Computed values

| crystal | symmetry | method | remark | result |
|---|---|---|---|---|
| K₃NbO₈ | I4̄2m, No. 121 | DFT-r2SCAN | signs depend on the cell's orientation | r63 (ionic) 2.79 pm/V; r41 (ionic) -0.18 pm/V |
| V₂Mg₂SrO₈ | I4₁cd, No. 110 | DFT-r2SCAN | signs depend on the cell's orientation | r33 (ionic) 0.51 pm/V; r13 (ionic) -0.24 pm/V; r51 (ionic) 0.11 pm/V |
| Sc2TeO6 | P321 | DFT-r2SCAN | signs depend on the cell's orientation | r41 (ionic) 0.51 pm/V; r11 (ionic) 0.08 pm/V |
| TaO₅P | Cc, No. 9 | DFT-r2SCAN | signs depend on the cell's orientation | r33 (ionic) 73.5 pm/V; r31 (ionic) 40.7 pm/V; r53 (ionic) 34.4 pm/V; r13 (ionic) 31.9 pm/V; r51 (ionic) 20.2 pm/V; r11 (ionic) 19.4 pm/V |